formula  symmetry  method  result  experimental value
CaSc2Se4Y  P2/m  DFT (r2SCAN)  modulus of rigidity (G) 44.3 GPa; tensile modulus 111 GPa; Poisson coefficient 0.26; mass density 4.95 g/cm³; bulk modulus B 76.7 GPa; universal anisotropy index A^U 1.3  -
cubic Laves phase LaPt2  -  DFT (r2SCAN)  modulus of rigidity (G) 65 GPa; tensile modulus 170 GPa  -
Ba6IrRh  C2/m  r2SCAN+rVV10  modulus of rigidity (G) 8.5 GPa; tensile modulus 21.1 GPa; Poisson coefficient 0.24; mass density 4.96 g/cm³; bulk modulus B 12.2 GPa; universal anisotropy index A^U 0.99  -
BaGa2Se4  I422  r2SCAN+rVV10  modulus of rigidity (G) 19.7 GPa; tensile modulus 49.4 GPa; Poisson coefficient 0.25; mass density 4.93 g/cm³; bulk modulus B 32.4 GPa; universal anisotropy index A^U 0.33  BaGa2Se4 (SrAl2Se4 type, Cccm): density 4.78 g/cm³ (directly measured density)
TiMo3  Fm-3m  DFT (r2SCAN)  modulus of rigidity (G) 68.6 GPa; tensile modulus 187 GPa; Poisson coefficient 0.36; mass density 8.96 g/cm³; bulk modulus B 230 GPa; universal anisotropy index A^U 0.68  -
AgZn2GaSe4  I-42m  DFT (r2SCAN)  modulus of rigidity (G) 23.9 GPa; tensile modulus 63.5 GPa; Poisson coefficient 0.33; mass density 5.45 g/cm³; bulk modulus B 61.9 GPa; universal anisotropy index A^U 0.78  -
Cd2K2O6Te  C2/m  DFT (r2SCAN)  modulus of rigidity (G) 33.9 GPa; tensile modulus 87.7 GPa; Poisson coefficient 0.30; mass density 5.06 g/cm³; bulk modulus B 66.3 GPa; universal anisotropy index A^U 1.3  -
B2CGdRh2  I4/mmm  DFT (r2SCAN)  modulus of rigidity (G) 58.8 GPa; tensile modulus 162 GPa; Poisson coefficient 0.37; mass density 8.88 g/cm³; bulk modulus B 211 GPa; universal anisotropy index A^U 1.8  -
Al2CaCu3  P6/mmm  DFT (r2SCAN)  modulus of rigidity (G) 52.6 GPa; tensile modulus 133 GPa; Poisson coefficient 0.26; mass density 4.91 g/cm³; bulk modulus B 91.3 GPa; universal anisotropy index A^U 0.28  -
BaLaRh4  F-43m  DFT (r2SCAN)  modulus of rigidity (G) 37.6 GPa; tensile modulus 102 GPa; Poisson coefficient 0.36; mass density 9.85 g/cm³; bulk modulus B 126 GPa; universal anisotropy index A^U 0.25  -
Ag3CuSc4  P4/mmm  DFT (r2SCAN)  modulus of rigidity (G) 36.3 GPa; tensile modulus 96.1 GPa; Poisson coefficient 0.32; mass density 6.14 g/cm³; bulk modulus B 90.4 GPa; universal anisotropy index A^U 0.59  -
BaZnGa2Si  Imm2  DFT (r2SCAN)  modulus of rigidity (G) 41.9 GPa; tensile modulus 102 GPa; Poisson coefficient 0.22; mass density 5.74 g/cm³; bulk modulus B 59.8 GPa; universal anisotropy index A^U 0.26  -
AlSiTc  I4mm  DFT (r2SCAN)  modulus of rigidity (G) 168 GPa; tensile modulus 396 GPa  -
CuScSb2S5  Cmc21  r2SCAN+rVV10  modulus of rigidity (G) 23.3 GPa; tensile modulus 56.4 GPa; Poisson coefficient 0.21; mass density 4.29 g/cm³; bulk modulus B 26.7 GPa; universal anisotropy index A^U 1.6  -
FeZn  P4/mmm  DFT (r2SCAN)  modulus of rigidity (G) 56 GPa; tensile modulus 147 GPa  -
Ta3WRu2  Imma  DFT (r2SCAN)  modulus of rigidity (G) 113 GPa; tensile modulus 297 GPa; Poisson coefficient 0.32; mass density 16 g/cm³; bulk modulus B 270 GPa; universal anisotropy index A^U 0.05  -